Calculated properties

formula	symmetry	theory	result
scheelite lanthanum niobate	-	TM	unit cell volume 336.3 Å³; number of atoms in the cell 24
β-MoSi2	P6422	DFT (PBEsol)	unit cell volume 119.2 Å³; number of formula units Z 3; volume per atom 13.25 Å³
Ru2CuBa3O9	C2/m	r2SCAN meta-GGA	volume of the unit cell 392.4 Å³; number of formula units Z 2
Fe3Cr5	Cmmm	MACE-MPA-0 (machine-learned potential)	conventional cell volume 186.0 Å³; number of atoms in the cell 16
boron arsenide	R-3m	MACE-MPA-0 (machine-learned potential)	conventional cell volume (hexagonal axes, Z = 6) 164.8 Å³; volume per atom 13.73 Å³
ordered Ba0.5Sr0.5O2	P4/mmm	r2SCAN meta-GGA	cell volume 92.28 Å³; number of atoms in the cell 6
indium	Im-3m	CHGNet 0.3.0 (machine-learned potential)	unit-cell volume (2 atoms) 56.28 Å³; volume per atom 28.14 Å³
Ru2LaAs2	I4/mmm	r2SCAN+SOC	volume of the conventional unit cell 190.9 Å³; number of formula units Z 2